Computed values

With r2SCAN+rVV10, we obtain for InMgCuTe₃ (space group I4̄2d) a theoretical density of 5.23 g cm⁻³, an energy relative to the most stable decomposition products of 17 meV atom⁻¹ and a crystal binding energy relative to isolated atoms of 3.23 eV atom⁻¹.